| formula | space group | functional | result |
|---|---|---|---|
| Sr5V2N6 | C2/c, monoclinic | DFT-r2SCAN | unit cell volume (52 atoms) 903.8 Å³; volume per atom 17.38 Å³ |
| Ba3ScTe5 | P63/mcm, hexagonal | r2SCAN+rVV10 | conventional cell volume 616.0 Å³; number of formula units Z 2 |